DFT results

- monoclinic Y3CuGa3 in C2/m, monoclinic: r²SCAN permittivity at 633 nm (ε1) -2.5, permittivity at 633 nm (ε2) 14
- Lu2W2O9 in Cmce: r²SCANh static dielectric constant 8
- cubic ScZrPtCu in F-43m, cubic: r²SCAN colour CIELAB (L*) 67, colour CIELAB (a*) 6, colour CIELAB (b*) 10, colour CIELAB (C*) 12
- Mg2Cu3Si-type Mn2Co3Ge: r²SCAN largest atomic moment 3.84 μB, size of the spin polarisation at Fermi level 62 %, lead of parallel spins over the best other order 22 meV per magnetic atom
- monoclinic CaAl2O4 in P21/m, monoclinic: r²SCAN+U ΔSCF, scaled to measurement estimated energy of Ce³⁺'s lowest 4f-5d absorption 3.41 eV
- orthorhombic HoPtAl in Pnma, orthorhombic: r²SCAN plasma energy 3.7 eV, root mean square Fermi speed 0.48 ×10⁶ m/s, states of both spins at Fermi level 0.42 per eV per atom, electron phonon coupling lambda 0.37, transport electron phonon coupling 0.36, phonon energy below which half of the transport coupling lies 11 meV
- trigonal Cd3N2 in P-3m1, trigonal: HSE12s calculated band gap 0.0 eV
- cubic NpTe in Fm-3m, cubic: r²SCAN+rVV10 largest spin moment within a sphere 3.96 μB